DFT results

FeAsO$_4$ (iron(III) arsenate) (space group C2, no. 5)
functional: r²SCAN
net magnetic moment per formula unit: 0.00 μB

Hf2ZrGaC (space group Cmcm)
functional: r²SCAN
net magnetic moment per formula unit: 0.00 μB